DFT results

At the r2SCAN+U level, CaV3O6 in P21/c, no. 14 shows a G of 81 GPa and a Young's modulus of 210 GPa.
According to DFT (r2SCAN), HfZrSi in Ima2, no. 46 has a free-carrier plasma energy without interband screening of 3.53 eV, a lowest principal unscreened plasma frequency of 2.74 eV, an energy of the lowest plasmon mode of 18.12 eV, a solar absorptance of an opaque sample of 46 %, a visible transmittance T_vis at a film thickness of 10 nm of 25 % and a width of the hyperbolic frequency range of 0.00 eV.